{"formula": "TaNiAs", "sg": "Pnma", "xc": "PBE", "magnetic moment [μB/formula unit]": 0.00}
{"formula": "TaWIr3Co3", "sg": "Amm2", "xc": "r2SCAN", "remark": "another spin order may be lower", "magnetic moment [μB/formula unit]": 2.76}
{"formula": "FeIr4Zn2Ge", "sg": "P4/mmm", "xc": "r2SCAN", "magnetic moment [μB/formula unit]": 4.50}
{"formula": "Ta2V3Ge", "sg": "P6_3/mmc", "xc": "r2SCAN", "magnetic moment [μB/formula unit]": 0.00}
{"formula": "Ni4Pd3", "sg": "I4/mmm", "xc": "PBEsol+SOC", "remark": "another spin order may be lower", "magnetic moment [μB/formula unit]": 3.43}
{"formula": "NbVMo2B4", "sg": "Amm2", "xc": "r2SCAN", "magnetic moment [μB/formula unit]": 0.00}
{"formula": "SrCaLaBiO6", "sg": "Pc", "xc": "r2SCANh", "magnetic moment [μB/formula unit]": 0.00}
{"formula": "Mg3FeSi2O8", "sg": "Pmc21", "xc": "r2SCAN+U", "magnetic moment [μB/formula unit]": 0.00}
{"formula": "RhNi7", "sg": "Fm-3m", "xc": "PBEsol+SOC", "magnetic moment [μB/formula unit]": 5.24}
{"formula": "Nb3Co4Ag", "sg": "P3m1", "xc": "PBEsol", "remark": "another spin order may be lower", "magnetic moment [μB/formula unit]": 5.13}
{"formula": "YTiCo2", "sg": "P4/mmm", "xc": "r2SCAN", "magnetic moment [μB/formula unit]": 0.00}
{"formula": "Cu2Al3", "sg": "P-3m1", "xc": "r2SCAN", "magnetic moment [μB/formula unit]": 0.00}
{"formula": "LiRhS2", "sg": "P-3m1", "xc": "r2SCAN", "magnetic moment [μB/formula unit]": 0.00}
{"formula": "KCu4Te3S", "sg": "R-3m", "xc": "r2SCAN", "magnetic moment [μB/formula unit]": 0.00}
{"formula": "Ni3GeSbAs", "sg": "Cmcm", "xc": "r2SCAN", "magnetic moment [μB/formula unit]": 0.00}
{"formula": "LuSb3Se6", "sg": "P21/c", "xc": "r2SCAN+rVV10", "magnetic moment [μB/formula unit]": 0.00}
{"formula": "LiScMn2O4", "sg": "P4/mmm", "xc": "optB88-vdW", "remark": "not the ground state", "magnetic moment [μB/formula unit]": 6.42}
{"formula": "RuPd2Co3Si3", "sg": "Amm2", "xc": "LDA", "remark": "another spin order may be lower", "magnetic moment [μB/formula unit]": 0.64}
{"formula": "TiMnAl", "sg": "Amm2", "xc": "r2SCAN", "remark": "the magnetic order is undecided", "magnetic moment [μB/formula unit]": 0.64}
{"formula": "monoclinic terbium niobate", "xc": "PBE", "remark": "4f moments left out", "magnetic moment [μB/formula unit]": 0.00}
{"formula": "CuIr2Te4", "sg": "P2/m", "xc": "r2SCAN", "magnetic moment [μB/formula unit]": 0.00}
{"formula": "Ba2Fe2OSe2H2", "sg": "I4/mmm", "xc": "r2SCAN", "remark": "another spin order may be lower", "magnetic moment [μB/formula unit]": 8.00}
{"formula": "Ge7As7P24", "sg": "P-1", "xc": "r2SCAN+rVV10", "magnetic moment [μB/formula unit]": 0.00}
{"formula": "CdNiO2", "sg": "Pmmm", "xc": "LDA+U", "magnetic moment [μB/formula unit]": 0.00}